DFT results

- WMn4Sn4 intermetallic (space group C2/m): r2SCAN unit cell volume (18 atoms) 351.9 Å³
- ordered Hg0.5Zn0.5S (space group Pmc21): SevenNet-l3i5 (machine-learned potential) unit cell volume (8 atoms) 187.1 Å³, volume per atom 23.39 Å³
- Sc3Ru2In (space group P4/mmm): r2SCAN unit cell volume (6 atoms) 109.7 Å³
- CeRh4In3 intermetallic (space group P4/mmm): PBE unit cell volume (Z = 1) 144.1 Å³, volume per atom 18.01 Å³